Simulation summary

| Crystal | Space group | System | Functional | Result |
|---|---|---|---|---|
| TiHfSe$_2$Te$_2$ | Pm | - | DFT (LDA) | density of states within about 0.2 eV of the Fermi level 0.334 states/eV per atom |
| Fe$_6$PtPd | P$\bar{6}$m2 | - | LAK | density of states within about 0.2 eV of the Fermi level 0.721 states/eV per atom; spin polarisation near the Fermi level -65.87 %; largest spin moment on one atom 3.118 μB |
| Ti3NiS6 | R-3 | +3% uniaxial strain along [1-100] | DFT-PBEsol | density of states within about 0.2 eV of the Fermi level 0.368 states/eV per atom; energy relative to the unstrained cell 6.411 meV/atom; uniaxial stress, positive in tension 4.356 GPa |
| AlNi$_2$Sr$_2$ | Immm | - | BEEF-vdW | density of states within about 0.2 eV of the Fermi level 0.557 states/eV per atom |